{"compound": "RbRhSe2", "space_group": "R-3m", "method": "DFT (r2SCAN)", "single-crystal elastic constant C11 [GPa]": 123, "single-crystal elastic constant C12 [GPa]": 36.5, "single-crystal elastic constant C13 [GPa]": 35.5, "single-crystal elastic constant C33 [GPa]": 78.0, "single-crystal elastic constant C44 [GPa]": 30.9, "single-crystal elastic constant C14 [GPa]": 16.9}
{"compound": "tetragonal MnZnTe2", "space_group": "P-4m2", "method": "r2SCAN+rVV10", "single-crystal elastic constant C11 [GPa]": 72.7, "single-crystal elastic constant C12 [GPa]": 25.3, "single-crystal elastic constant C13 [GPa]": 39.9, "single-crystal elastic constant C33 [GPa]": 65.1, "single-crystal elastic constant C44 [GPa]": 22.1, "single-crystal elastic constant C66 [GPa]": 11.0}
{"compound": "tetragonal SnAlRh4Mg2", "space_group": "P4/mmm", "method": "DFT (r2SCAN)", "single-crystal elastic constant C11 [GPa]": 300, "single-crystal elastic constant C12 [GPa]": 95.0, "single-crystal elastic constant C13 [GPa]": 112, "single-crystal elastic constant C33 [GPa]": 290, "single-crystal elastic constant C44 [GPa]": 102, "single-crystal elastic constant C66 [GPa]": 89.5}
{"compound": "pyrochlore Ni2Hg2SF6", "method": "r2SCAN+U", "single-crystal elastic constant C11 [GPa]": 144, "single-crystal elastic constant C12 [GPa]": 84.4, "single-crystal elastic constant C44 [GPa]": 29.2}
{"compound": "CuPtGaO4", "space_group": "Imma", "method": "DFT (r2SCAN)", "single-crystal elastic constant C11 [GPa]": 256, "single-crystal elastic constant C12 [GPa]": 112, "single-crystal elastic constant C13 [GPa]": 128, "single-crystal elastic constant C22 [GPa]": 293, "single-crystal elastic constant C23 [GPa]": 148, "single-crystal elastic constant C33 [GPa]": 241}
{"compound": "hexagonal ZnHf4PN2", "space_group": "P-6m2", "method": "DFT (r2SCAN)", "single-crystal elastic constant C11 [GPa]": 321, "single-crystal elastic constant C12 [GPa]": 90.7, "single-crystal elastic constant C13 [GPa]": 105, "single-crystal elastic constant C33 [GPa]": 294, "single-crystal elastic constant C44 [GPa]": 123}
{"compound": "orthorhombic GaDy", "space_group": "Cmcm", "method": "DFT (r2SCAN)", "single-crystal elastic constant C44 [GPa]": 44.9, "single-crystal elastic constant C55 [GPa]": 75.5, "single-crystal elastic constant C66 [GPa]": 43.9}
{"compound": "tetragonal Rh2UGe2", "space_group": "P4/nmm", "method": "DFT (r2SCAN)", "single-crystal elastic constant C11 [GPa]": 221, "single-crystal elastic constant C12 [GPa]": 98.8, "single-crystal elastic constant C13 [GPa]": 131, "single-crystal elastic constant C33 [GPa]": 211, "single-crystal elastic constant C44 [GPa]": 40.3, "single-crystal elastic constant C66 [GPa]": 47.2}
{"compound": "monoclinic V6CP2", "space_group": "C2/m", "method": "DFT (r2SCAN)", "single-crystal elastic constant C11 [GPa]": 283, "single-crystal elastic constant C12 [GPa]": 168, "single-crystal elastic constant C13 [GPa]": 180, "single-crystal elastic constant C22 [GPa]": 370, "single-crystal elastic constant C23 [GPa]": 129, "single-crystal elastic constant C33 [GPa]": 429}
{"compound": "rhombohedral Zr3N", "space_group": "R-3c", "method": "DFT (r2SCAN)", "single-crystal elastic constant C11 [GPa]": 228, "single-crystal elastic constant C12 [GPa]": 99.9, "single-crystal elastic constant C13 [GPa]": 92.3, "single-crystal elastic constant C33 [GPa]": 234, "single-crystal elastic constant C44 [GPa]": 75.8, "single-crystal elastic constant C14 [GPa]": -13.1}
{"compound": "kingstonite (Rh3S4)", "method": "DFT (r2SCAN)", "single-crystal elastic constant C44 [GPa]": 81.6, "single-crystal elastic constant C55 [GPa]": 71.4, "single-crystal elastic constant C66 [GPa]": 76.8, "single-crystal elastic constant C15 [GPa]": 21.1, "single-crystal elastic constant C25 [GPa]": -15.6, "single-crystal elastic constant C35 [GPa]": -6.6}
{"compound": "hexagonal AlNiY3S7", "space_group": "P63", "method": "DFT (r2SCAN)", "single-crystal elastic constant C11 [GPa]": 116, "single-crystal elastic constant C12 [GPa]": 35.9, "single-crystal elastic constant C13 [GPa]": 47.6, "single-crystal elastic constant C33 [GPa]": 115, "single-crystal elastic constant C44 [GPa]": 40.5}